Calculated properties

We ran r2SCAN+rVV10 on monolayer MoSSe (S side down)/Y (0001) (remark: the sheet didn't stay whole) and found that its rigid work of separation is 2.19 J/m^2, its sheet-to-surface distance is 2.21 Å, its work function Φ of the contact is 3.33 eV and its shift of the vacuum level caused by the 2D overlayer is 0.867 eV.

We ran r2SCAN+U+rVV10 on TlSnVCl6 [P312] and found that its ⟨V_Bader⟩(Tl) is 32.6 Å³, its ⟨V_Bader⟩(Sn) is 22.2 Å³, its ⟨V_Bader⟩(V) is 9.5 Å³ and its ⟨V_Bader⟩(Cl) is 32.1 Å³.

We ran r2SCAN+rVV10 on Tl3OsBr7 [P1] and found that its magnitude of m_s(Os) with SOC is 1.06 μB.

We ran DFT-r2SCAN on CuAg2 [I4/mmm] and found that its volume-specific absorption cross-section σ_abs/V of a small sphere in H₂O (400–700 nm) is 36 μm²/μm³ and its volume-specific absorption cross-section σ_abs/V of a small sphere in H₂O (700–1350 nm) is 0.63 μm²/μm³.

When the CdZnTe₂ (110)/AuPb₃ interface is calculated with DFT-r2SCAN, the interface energy is 0.39 J/m^2.

When Al1 Pd1 Y4 [C2/c, No. 15] is calculated with DFT-r2SCAN, the per-atom electron population of the occupied Y(4d) states is 2.0, the Y 4d-band center vs. E_F (occupied states) is -1.39 eV, the per-atom electron population of the occupied Pd(4d) states is 9.2, the Pd 4d-band center vs. E_F (occupied states) is -3.70 eV, the per-atom electron population of the occupied Al(3p) states is 2.6 and the Al 3p-band center vs. E_F (occupied states) is -1.49 eV.

When FrCrP2S7 [C2] is calculated with r2SCAN+rVV10, the ΔH_f is -0.74 eV atom⁻¹.

We ran r2SCAN+rVV10 on Im-3m Ta(110) on Fm-3m SrF2(111), fit 3 and found that its shortest distance across the interface is 2.10 Å and its dipole potential step across the interface is 1.75 eV.

We ran r2SCAN+U+rVV10 shifted to the HSE06 gap on NH₄MnPO₄·H₂O [Pnma, No. 62] and found that its n_a(589 nm) is 1.60, its refractive index at 589 nm for light polarized along b is 1.62 and its c-axis refractive index at 589 nm is 1.63.

We ran r2SCAN+rVV10 on Ce1 Pa2 Rb3 Te6 [C2/m, No. 12] and found that its magnitude of m_s(Ce) with SOC is 1.21 μB, its magnitude of m_s(Pa) with SOC is 1.34 μB and its net spin magnetic moment including spin–orbit interaction is 4.74 μB per formula unit.

When N incorporated on the O sublattice in tetragonal double perovskite Sr₂GaSbO₆ (crystallographic site 4e at (0, 0, 0.25), synthesis conditions most favoring the defect) is calculated with r2SCAN with HSE06 band edges, the defect formation energy E^f for a mid-gap Fermi level is 3.48 eV.

We ran DFT-r2SCAN on La2Ru2Ge2B [C2/m] and found that its average interband dielectric loss factor ε″ over the 800–2500 nm band is 21.

When Y2InS [R-3m] is calculated with r2SCAN+rVV10, the B_0 is 75 GPa.

When As1 B2 P1 [P4̄m2, No. 115] (under 12 GPa pressure) is calculated with SOGGA11 (remark: without LO-TO splitting), the maximum zone-center phonon frequency (no LO-TO splitting) is 807 cm-1.

We ran DFT-r2SCAN on Al1 O3 Y1 [Pmc2₁, No. 26] and found that its ν of the strongest IR band is 391 cm-1, its maximum IR mode intensity is 730 km/mol, its total IR intensity is 4057 km/mol and its max. polar LO freq. is 890 cm-1.

When P6 Pd1 Sr1 [C2/m, No. 12] is calculated with PET-OMat-S (machine-learned potential) (remark: without LO-TO splitting), the maximum zone-center phonon frequency (no LO-TO splitting) is 463 cm-1.

We ran DFT-HSE06 on the W-Zr pair (W_{Hf}–Zr_{Hf}) in monoclinic HfO₂ [P2₁/c, No. 14] (remark: some electrons of W_Hf–Zr_Hf(-3) may be the host's own; some electrons of W_Hf(-3) may be the host's own) and found that its pairing energy (energy released on pairing) for W_{Hf}′′′ + Zr_{Hf}× -> (W_{Hf}-Zr_{Hf})′′′ is 0.17 eV.

We ran DFT-r2SCAN on MgAu2Sn [Cmcm] and found that its B_0 is 87 GPa.

We ran DFT-HSE06 on Cr1 F6 Ge1 Mn1 [Cc, No. 9] and found that its calculated VBM–CBM gap is 4.51 eV.

When C4 Fe4 Gd1 Sr1 [P4/mmm, No. 123] is calculated with DFT-r2SCAN, the bare Drude plasma energy is 2.59 eV, the smallest principal Drude plasma energy ħω_p is 1.79 eV, the lowest plasmon frequency is 12.61 eV, the percentage of solar radiation absorbed by an opaque slab is 50 %, the luminous transmittance of a 10 nm thick film is 28 % and the spectral width of the hyperbolic regime is 0.00 eV.

When Ac1 Fe1 O6 Sb1 [P3̄1c, No. 163] is calculated with r2SCAN+U, the hole effective density of states (Nv) at 300 K is 6.6e+19 per cm³, the splitting between the top valence band and the next same-spin band is 0.11 eV and the energy separation between the spin-up and spin-down valence-band maxima is 0.94 eV.

We ran DFT-r2SCAN on La3 Tl1 [Pm3̄m, No. 221] and found that its per-atom electron population of the occupied La(5d) states is 2.2, its La 5d-band center vs. E_F (occupied states) is -1.02 eV, its per-atom electron population of the occupied La(4f) states is 0.1, its La 4f-band center vs. E_F (occupied states) is -0.74 eV, its per-atom electron population of the occupied Tl(6s) states is 1.3 and its Tl 6s-band center vs. E_F (occupied states) is -6.39 eV.

We ran the study of a defect (r2SCAN, along one configuration coordinate) on N incorporated on the O sublattice in delafossite CuScO₂ [R3̄m, No. 166] and found that its room-temperature linewidth of the acceptor emission band is 0.45 eV and its HR factor of the defect is 6.9.

We ran DFT-HSE06 on Dy1 O4 Ta1 (111̄) [P2/c, No. 13] (terminated by O over 2 O, from the bulk band edges) (remark: 4f levels left out) and found that its E_vac − E_CBM is 2.59 eV.

When Cu1 Ni2 Sc1 [P4/mmm, No. 123] is calculated with DFT-r2SCAN, the wavelength of the dip in reflectivity is 470 nm and the reflectance at the dip minimum is 57 %.

We ran DFT-r2SCAN on Mg1 O6 Pd1 Pt2 [Cmmm, No. 65] (absolute temperature 300 K) and found that its grain-interior phonon thermal conductivity parallel to a at 100 nm grain size is 12 W m⁻¹ K⁻¹, its b-axis κ_ph within one 100 nm crystallite is 9.5 W m⁻¹ K⁻¹ and its lattice contribution to the thermal conductivity along c within one grain of size 100 nm is 20 W m⁻¹ K⁻¹.

We ran r2SCAN+rVV10 on Ge1 Te3 Zr1 [Pnma, No. 62] and found that its ⟨V_Bader⟩(Zr) is 15.0 Å³, its ⟨V_Bader⟩(Ge) is 24.9 Å³ and its ⟨V_Bader⟩(Te) is 39.7 Å³.

We ran DFT-HSE06 on Ag2FeBr4 [Cmmm] and found that its length of lattice vector a is 8.442 Å, its lattice constant b is 11.63 Å, its lattice parameter c is 3.890 Å, its theoretical density is 5.142 g/cm^3, its average nearest-neighbor distance is 2.729 Å and its average nearest-neighbor distance around Ag (CN = 6) is 2.894 Å.

When Br4 Ca1 Na1 Tl1 [Imma, No. 74] is calculated with r2SCAN+rVV10, the per-atom electron population of the occupied Tl(6s) states is 2.0, the DOS-weighted average of E − E_VBM over occupied Tl 6s states is -3.31 eV, the per-atom electron population of the occupied Tl(6p) states is 0.8, the per-atom electron population of the occupied Br(4p) states is 5.6 and the DOS-weighted average of E − E_VBM over occupied Br 4p states is -1.79 eV.

We ran vdW-DF3-opt2 on Ag4 Bi3 [Immm, No. 71] and found that its mean atomic volume is 23.0 Å3/atom.

When C13H13N4O7P [P-1] is calculated with r2SCAN+rVV10, the average QTAIM charge of P is 3.74 e, the average QTAIM charge of O is -0.89 e and the average QTAIM charge of N is -0.23 e.

When the (101) surface of Y2ScAu2 [P4/mbm] (11.8 Å film) is calculated with BLYP, the work function Φ is 2.32 eV.